r2SCAN with HSE06's shift run on a-ZnSnOx (Zn:Sn = 62:38) (remark: a learned potential made the glass) finished: refractive index at 633 nm = 2.082
r2SCAN with HSE06's shift run on a-Zn0.4Sn0.23Al0.21In0.16O1.42 (remark: a learned potential made the glass) finished: refractive index at 633 nm = 1.977
r2SCAN with HSE06's shift run on amorphous Zn56Sn44 oxide (remark: a learned potential made the glass) finished: refractive index at 633 nm = 2.076
r2SCAN with HSE06's shift run on a-ZnInSnOx (Zn:In:Sn = 55:37:8) (remark: a learned potential made the glass) finished: refractive index at 633 nm = 2.134
r2SCAN with HSE06's shift run on a-Zn0.7Si0.16In0.14O1.23 (remark: a learned potential made the glass) finished: refractive index at 633 nm = 1.930
r2SCAN with HSE06's shift run on a-Sn0.34In0.31Zn0.3Hf0.05O1.54 (remark: a learned potential made the glass) finished: refractive index at 633 nm = 2.092
r2SCAN with HSE06's shift run on a-Sn0.52Zn0.28Al0.2O1.62 (remark: a learned potential made the glass) finished: refractive index at 633 nm = 1.986
r2SCAN with HSE06's shift run on amorphous Sn60Zn22In12Zr6 oxide (remark: a learned potential made the glass) finished: refractive index at 633 nm = 2.077
r2SCAN with HSE06's shift run on amorphous In87Zn7Sn6 oxide (remark: a learned potential made the glass) finished: refractive index at 633 nm = 2.139
r2SCAN with HSE06's shift run on a-Si-N (39 at.% N, balance Si, density 2.618 g/cm³) (remark: a learned potential made the glass; this method failed a lab check: refractive index) finished: refractive index at 633 nm = 3.200